Simulation summary

Formula  Symmetry  Theory  Result
monoclinic intermetallic AgPtAu  C2/c  EAM (force field)  cell volume V 189.9 Å³; number of atoms in the cell 12; volume per atom 15.82 Å³
tetragonal Cs2K2OBr2  I4/mmm  DFT (PBEsol)  cell volume V 482.2 Å³; number of atoms in the cell 14; volume per atom 34.44 Å³
UMnPO  P4/nmm  r²SCAN+rVV10  cell volume 123.1 Å³; number of formula units Z 2
SrCuZnF7  C2/c  DFT (r2SCAN)  conventional cell volume 969.6 Å³; number of formula units Z 8; volume per atom 12.12 Å³
CoRh3O6  P-3m1  r²SCAN+U  unit cell volume (Z = 4) 440.0 Å³
trigonal intermetallic Co3IrPd4  P-3m1  DFT (r2SCAN)  conventional cell volume (16 atoms) 216.2 Å³; volume per atom 13.51 Å³
monoclinic iridium indium aluminum boride Ir4In4AlB  C2/m  BEEF-vdW  volume of the conventional unit cell 348.9 Å³; number of formula units Z 2
monoclinic ruthenium tantalum oxide RuTaO4  P2/c  SevenNet-l3i5 (machine-learned potential)  conventional cell volume 136.4 Å³; number of formula units Z 2; volume per atom 11.37 Å³